When chalcopyrite CuAlSe2 (space group I-42d) is calculated with DFT (r2SCAN), the formation energy per atom is -0.75 eV atom⁻¹. When tetragonal CoTaTi₂ (space group I4/mmm) is calculated with DFT-PBEsol, the average volume per atom is 14.8 A^3/atom. When the junction between β-Ga0.5Al1.5O3 and β-Ga1.25Al0.75O3, (001) orientation, at the in-plane lattice constant of β-Ga1.25Al0.75O3 is calculated with a dielectric-dependent hybrid + SOC, the conduction band step from β-Ga0.5Al1.5O3 to β-Ga1.25Al0.75O3 is -0.669 eV, the computed bandgap of β-Ga0.5Al1.5O3 is 6.83 eV and the computed bandgap of β-Ga1.25Al0.75O3 is 5.94 eV. We ran r2SCAN+rVV10 on monoclinic ZnBa₂AsN (space group P2₁/m) (600 K) and found that its median MFP of heat-carrying phonons is 12 nm, its κ-weighted median phonon speed is 2.0 km/s and its median τ_ph (heat carriers) is 5.9 ps. When a substitutional potassium impurity at the barium site in orthorhombic ordered Ba₀.₅Ca₀.₅Ga₂O₄ (space group Imm2) is calculated with r2SCAN with HSE06 band edges (remark: further charges may be stable), the ZPL (e⁻ capture at q = 0) is 3.57 eV, the relaxation energy for electron capture in charge state 0 is 1.58 eV, the mean phonon energy E_ph for capture of an electron by the 0 charge state is 49 meV, the lower bound on the electron–phonon coupling strength (Huang–Rhys S) for electron capture at defect charge 0 is 32.5, the classical activation energy for non-radiative electron capture by a centre of charge 0 is 0.63 eV and the luminescence peak if a centre of charge 0 captures an electron radiatively is 1.99 eV. We ran r2SCAN+rVV10 on orthorhombic SnHfTe₄ (space group Cmc2₁) and found that its monolayer electron affinity is 3.92 eV, its layer height h from lowest to highest nucleus is 7.54 Å, its stacking period per layer in the parent crystal is 8.20 Å and its minimum interlayer atom–atom distance is 3.87 Å. We ran hybrid DFT (HSE06) on PbZrS3 (space group Pnma) and found that its computed smallest direct band-gap energy E_g,dir is 2.02 eV, its computed band-gap energy (incl. SOC) is 2.00 eV and its computed direct gap E_g,dir with spin-orbit coupling included is 2.00 eV. When orthorhombic YFO (space group Pnma) is calculated with r2SCAN+U, the maximum magnetic moment on an individual atom is 3.94 μB, the magnetization is 0.00 T and the energy of the lowest non-ferromagnetic order relative to the ferromagnetic state is -206 meV per magnetic atom. Experimentally, YFeO3 (Pnma) has a saturation magnetisation of 0.0105 T (orthoferrite, single crystal). When a phosphorus–carbon defect pair (P(Ge)–C(Ge)) in diamond-cubic germanium is calculated with hybrid DFT (HSE06), the pair binding energy (> 0 is attractive) for C(Ge)× + P(Ge)• ⇌ (C(Ge)–P(Ge))• is -0.46 eV, the pair binding energy (> 0 is attractive) for C(Ge)× + P(Ge)• + e⁻ ⇌ (C(Ge)–P(Ge))× is -0.13 eV and the pair binding energy (> 0 is attractive) for C(Ge)× + P(Ge)• + 2 e⁻ ⇌ (C(Ge)–P(Ge))′ is 0.06 eV. When a magnesium-site vacancy in tetragonal ordered Mg₀.₂Cd₀.₈Se (space group I4̄) is calculated with r2SCAN+rVV10 with HSE06 band edges (remark: further charges may be stable), the ZPL (e⁻ capture at q = -1) is 0.90 eV, the relaxation energy for electron capture in charge state -1 is 0.48 eV, the mean phonon energy E_ph for capture of an electron by the -1 charge state is 13 meV, the lower bound on the electron–phonon coupling strength (Huang–Rhys S) for electron capture at defect charge -1 is 36.5, the classical activation energy for non-radiative electron capture by a centre of charge -1 is 0.09 eV and the luminescence peak if a centre of charge -1 captures an electron radiatively is 0.42 eV. When a neutral O interstitial in Nb10Sn7 (space group P-31m) (34-atom cell) is calculated with hybrid DFT (HSE06), the density of states N(E) averaged over approximately E_F ± 0.4 eV is 0.490 states/eV per atom. We ran DFT (r2SCAN) on orthorhombic ZnRh₂La₂ (space group Immm) and found that its D(E_F) is 0.75 per eV per atom. We ran hybrid DFT (HSE06) on a titanium–nitrogen defect pair (Ti(In)–N(O)) in bixbyite diindium trioxide and found that its metastable (3+/4+) thermodynamic transition level above the valence band edge is 0.11 eV, its metastable (3+/4+) thermodynamic transition level below the conduction band edge is 2.49 eV, its metastable (+/2+) thermodynamic transition level above the valence band edge is 1.99 eV, its metastable (+/2+) thermodynamic transition level below the conduction band edge is 0.61 eV, its metastable (0/+) thermodynamic transition level above the valence band edge is 1.57 eV and its metastable (0/+) thermodynamic transition level below the conduction band edge is 1.03 eV. When tetragonal MgBi₂O₄ (space group P4₂/mbc) is calculated with DFT (r2SCAN), the formation energy per atom is -1.76 eV atom⁻¹. When monoclinic TlKRb₂Br₆ (space group P2₁/c) is calculated with r2SCAN+rVV10, the Tl 6p electron count per atom (filled states) is 1.4, the Br 4p electron count per atom (filled states) is 5.5 and the band center ε_4p − E_VBM of occupied Br states is -0.72 eV. We ran r2SCAN+rVV10 on NaTlCe2Te4 (space group P2/m) and found that its first-neighbor distance r(Ce–Te) is 3.18 Å, its first-neighbor distance r(Na–Te) is 3.35 Å and its first-neighbor distance r(Tl–Te) is 3.39 Å.